{"compound": "RbCuO", "space_group": "I4/mmm, tetragonal", "system": "Cd at the Cu position, 1 in every 12 substituted", "method": "DFT-r2SCAN", "total spin magnetic moment of the cell [μ_B]": 1, "maximum spin magnetic moment on a single atom [μ_B]": 0.131}
{"compound": "KCuH2", "space_group": "C2/m, monoclinic", "system": "neutral Cu-site vacancy, supercell size: 32 atoms", "method": "rMS-RPBEl", "remark": "doubtful: the moment doesn't fit the electron count, so bands are partly filled on this k-mesh", "total spin magnetic moment of the cell [μ_B]": 0.558, "maximum spin magnetic moment on a single atom [μ_B]": 0.156}
{"compound": "wolframite-type MgWO4", "system": "In at the W position, 1 in every 4 substituted", "method": "DFT-PBEsol", "total spin magnetic moment of the cell [μ_B]": 3, "maximum spin magnetic moment on a single atom [μ_B]": 0.650}
{"compound": "delafossite AgInO2", "space_group": "R-3m, rhombohedral", "system": "Hg at the In position, 1 in every 7 substituted", "method": "DFT-HSE06", "remark": "doubtful", "total spin magnetic moment of the cell [μ_B]": 1}